Simulation summary

## BaLa in P-6m2, No. 187
r2SCAN results
ρλ figure of merit for c-axis transport: 14.15 10⁻¹⁶ Ω m²

## CaIn<sub>2</sub>Ge<sub>2</sub> in P-3m1, No. 164
r2SCAN results
ρλ figure of merit for c-axis transport: 168.5 10⁻¹⁶ Ω m²